[r2SCAN, Reuss's bound at 300 K] Ga2SiO5 in Pnnm: r2SCAN Reuss-averaged bulk modulus at 300 K = 132.8 GPa